Calculated properties

- Nb5Ga in P2/m, +1.5% uniaxial strain along [100]: r2SCAN longest Nb bond length in the first coordination shell 3.424 Å